Sc₃Cu₄Ga₄ in Immm, orthorhombic by r2SCAN meta-GGA -> hull distance 38 meV per atom, cohesive energy 4.01 eV per atom, total density of states (TDOS) at E_F 0.65 per eV per atom, bare electronic specific heat coefficient γ 16.9 mJ/(mol K²), calculated density 6.29 g/cc
GdNi₂P₂ in I4/mmm, tetragonal by r2SCAN meta-GGA -> hull distance 0.0 meV per atom, cohesive energy 5.09 eV per atom, total density of states (TDOS) at E_F 0.31 per eV per atom, bare electronic specific heat coefficient γ 3.70 mJ/(mol K²), calculated density 7.91 g/cc
ScCuZnIn in F4̄3m, cubic by r2SCAN meta-GGA -> hull distance 65 meV per atom, cohesive energy 3.27 eV per atom, total density of states (TDOS) at E_F 0.29 per eV per atom, bare electronic specific heat coefficient γ 2.76 mJ/(mol K²), calculated density 7.10 g/cc
Pu₂HCl₃ in C2/m, monoclinic by r2SCAN+U -> hull distance 0.0 meV per atom, total density of states (TDOS) at E_F 0.72 per eV per atom, bare electronic specific heat coefficient γ 10.14 mJ/(mol K²), calculated density 6.65 g/cc, density of states at the Fermi level with spin-orbit coupling 0.59 per eV per atom